Computed values

benitoite-type BaTiSi3O9 by r2SCAN meta-GGA => electron effective mass along the c axis 2.1 m0
C2 Fe1 Li1 O6 (R-3, #148), nitrogen atom occupying an oxygen lattice site (N_O), 1 in every 24 substituted by r2SCAN meta-GGA (remark: not the ground state) => ΔE_sub 4.11 eV
As3 P2 Sb1 Sc6 (C2/m, #12), germanium atom occupying a phosphorus lattice site (Ge_P), 1 in every 6 substituted by DFT-LDA => electronic DOS in a window of about ±0.4 eV centered on the Fermi energy 0.220 states/eV per atom
As1 La6 Se5 (C2/m, #12) by r2SCAN+rVV10 => worst-axis ρ_0λ 16.5 ×10⁻¹⁶ Ω m²
Ti2WAl2 (C2/m), +2.4% biaxial strain in the (001) plane by HSE06 hybrid DFT => V/N 16.5 Å³/atom
Pd4In (C2/m) by r2SCAN meta-GGA (remark: elastically unstable) => C11 265 GPa, C12 113 GPa, C13 112 GPa, C22 268 GPa, C23 95.5 GPa, C33 281 GPa
C40 tungsten silicide, antimony atom occupying a silicon lattice site (Sb_Si), at the allowed chemical potentials that minimize its formation energy by r2SCAN with HSE06 band edges (remark: further charges may be stable) => defect formation energy ΔH_D,q (q = +1, E_F = E_V) 3.12 eV, defect formation energy ΔH_D,q (q = 0, E_F = E_V) 3.56 eV
ZrO2 (110) [P21/c]/Sc2Si2O7 (110) [C2/m] stack by r2SCAN+rVV10 with HSE06 band edges => valence band offset (film relative to the substrate) 0.501 eV, conduction band offset (film relative to the substrate) -0.684 eV